orthorhombic ZnSnBi2 (Pmmn) was studied in MACE-MPA-0 (machine-learned potential), where its unit cell volume equals 225.8 Å³, its number of formula units Z equals 2 and its volume per atom equals 28.23 Å³.